First-principles data

Ba₃Sr₉Al₄O₁₆F₄ (P422, #89); DFT-r2SCAN; CV at 50 K: 151 J/(mol K); CV at 100 K: 385 J/(mol K); CV at 200 K: 626 J/(mol K); CV at 298 K: 738 J/(mol K); CV at 600 K: 850 J/(mol K); CV at 1000 K: 878 J/(mol K)
Mg5Co (P4/mmm); PBEsol+DMFT; γel: 8.472 mJ/(mol K²)
InAlCrF6 (C2); r2SCAN+U; CV at 50 K: 53.1 J/(mol K); CV at 100 K: 96.3 J/(mol K); CV at 200 K: 156.6 J/(mol K); CV at 298 K: 186.3 J/(mol K); CV at 600 K: 213.3 J/(mol K); CV at 1000 K: 220.5 J/(mol K)
Zr₂Ga (I4/mcm, #140); DFT-r2SCAN; Cp at 300 K: 74.4 J/(mol K); specific heat c at T = 300 K: 0.295 J/g·K; Cel: 1.8 J/(mol K)
TiVCu₄Zn₂ (P4/mmm, #123); DFT-r2SCAN; E_above_hull: 54 meV/atom; cohesive energy: 3.56 eV/atom; electronic DOS g(EF): 0.44 per eV per atom; bare electronic specific heat coefficient γ: 8.24 mJ/(mol K²); density: 7.81 g cm⁻³
Hf₅Si₄ (P4₁2₁2, #92); r2SCAN, harmonic, at constant volume; molar heat capacity at constant volume at 298 K (harmonic, r²SCAN): 201.6 J/(mol K)
LaZn₂Sn₂ (Cmcm, #63); DFT-r2SCAN; E_above_hull: 76 meV/atom; cohesive energy: 3.09 eV/atom; electronic DOS g(EF): 0.30 per eV per atom; bare electronic specific heat coefficient γ: 3.55 mJ/(mol K²); density: 7.17 g cm⁻³; formation energy with SOC: -0.416 eV/atom
wurtzite BeSe (P63mc); DFT-r2SCAN; CV at 50 K: 7.2 J/(mol K); CV at 100 K: 18.0 J/(mol K); CV at 200 K: 32.0 J/(mol K); CV at 298 K: 39.6 J/(mol K); CV at 600 K: 46.8 J/(mol K); CV at 1000 K: 48.8 J/(mol K)
MoP₂ (C2/m, #12); PBEsol+DMFT; γel: 1.782 mJ/(mol K²)
SrAg5 (P6/mmm); DFT-r2SCAN; CV at 50 K: 82.2 J/(mol K); CV at 100 K: 124.8 J/(mol K); CV at 200 K: 142.8 J/(mol K); CV at 298 K: 146.4 J/(mol K); CV at 600 K: 148.8 J/(mol K); CV at 1000 K: 149.4 J/(mol K)
SnMoSSe₃ (Pm, #6); PBEsol+DMFT; γel: 4.110 mJ/(mol K²)
Y₄Au₉Al₁₃ (P-6m2, #187); DFT-r2SCAN; E_above_hull: 0.0 meV/atom; cohesive energy: 4.32 eV/atom; electronic DOS g(EF): 0.35 per eV per atom; bare electronic specific heat coefficient γ: 21.3 mJ/(mol K²); density: 8.49 g cm⁻³; formation energy with SOC: -0.746 eV/atom
InSe (Pnnm); self-consistent phonons (a learned potential corrected by r2SCAN+rVV10, on DFT's structure as the potential relaxed it when warm); onset temperature of phonon stability (SCPH, ML potential corrected to r²SCAN): 0.0 K; anharmonicity measure σ^A at 600 K without zero-point motion (SCPH, r2SCAN-corrected potential): 0.36; static frequency of the softest cell-doubling mode at 600 K (SCPH, r2SCAN-corrected potential): 24 1/cm; lowest static optical phonon frequency at Γ (SCPH, r²SCAN-corrected potential, 600 K): 35 1/cm; SCPH lowest static phonon frequency of the superlattice at 600 K with an interatomic potential corrected to the r2SCAN level: 24 1/cm; S_vib (600 K, SCPH, r2SCAN-corrected MLIP): 118.4 J/(mol K)
TcBe₈Al₃ (P3m1, #156); DFT-r2SCAN; E_above_hull: 0.0 meV/atom; cohesive energy: 4.15 eV/atom; electronic DOS g(EF): 0.21 per eV per atom; bare electronic specific heat coefficient γ: 5.9 mJ/(mol K²); density: 3.49 g cm⁻³
Ag₆CoF₁₂ (R-3, #148); DFT-r2SCAN; E_above_hull: 1 meV/atom; cohesive energy: 3.18 eV/atom; electronic DOS g(EF): 0.24 per eV per atom; bare electronic specific heat coefficient γ: 10.6 mJ/(mol K²); density: 5.86 g cm⁻³
Sr₃InO (Pm-3m, #221); DFT-r2SCAN; frequency of the lowest Γ-point optical mode (negative values denote imaginary frequencies): 86.11 1/cm; αV/3 (300 K): 16.77 ppm/°C; overall Grueneisen parameter (T = 300 K): 1.504; heat capacity Cp at 300 K: 124.80 J/(mol K); S(298.15 K): 207.50 J/(mol K)
ZrTiMoMn₃ (P6₃mc, #186), double counting: fixed, bands: pbesol, kelvin: 600; PBEsol+DMFT at 600 K with a fixed double counting; magnetic-ion contribution to the states at the poorer edge of the DMFT gap (0 if there is no gap or a wide band sets it): 0.00 %; electronic heat capacity coefficient by DMFT: 48 mJ/(mol K²)
Na₂AgPbF₆ (R3, #146); DFT-r2SCAN; E_above_hull: 65 meV/atom; cohesive energy: 3.61 eV/atom; electronic DOS g(EF): 0.28 per eV per atom; bare electronic specific heat coefficient γ: 6.5 mJ/(mol K²); density: 5.17 g cm⁻³; formation energy with SOC: -2.267 eV/atom
NbMo (Pm-3m, #221); DFT-r2SCAN; E_above_hull: 0.0 meV/atom; cohesive energy: 6.16 eV/atom; electronic DOS g(EF): 0.55 per eV per atom; bare electronic specific heat coefficient γ: 2.58 mJ/(mol K²); density: 9.40 g cm⁻³; vs experiment: Nb0.5Mo0.5 (alloy, bcc, Im-3m): Sommerfeld coefficient = 2.01 mJ/(mol K²)
SrMgV(PO₄)₂ (P-1, #2); r2SCAN+U; CV at 50 K: 31 J/(mol K); CV at 100 K: 88 J/(mol K); CV at 200 K: 169 J/(mol K); CV at 298 K: 217 J/(mol K); CV at 600 K: 283 J/(mol K); CV at 1000 K: 308 J/(mol K)
Zr₃Sn (Pm-3m, #221); r2SCAN, harmonic, at constant volume; molar heat capacity at constant volume at 298 K (harmonic, r²SCAN): 96.4 J/(mol K)
TiCu₇ (P-6m2, #187); PBEsol+DMFT; γel: 12.072 mJ/(mol K²)
FeNi2Pd6 (P-3); DFT-r2SCAN; E_above_hull: 69 meV/atom; cohesive energy: 4.32 eV/atom; electronic DOS g(EF): 0.67 per eV per atom; bare electronic specific heat coefficient γ: 14.22 mJ/(mol K²); density: 10.74 g cm⁻³
TiAgZn₂ (Fm-3m, #225); DFT-r2SCAN; E_above_hull: 136 meV/atom; cohesive energy: 2.71 eV/atom; electronic DOS g(EF): 0.39 per eV per atom; bare electronic specific heat coefficient γ: 3.72 mJ/(mol K²); density: 7.80 g cm⁻³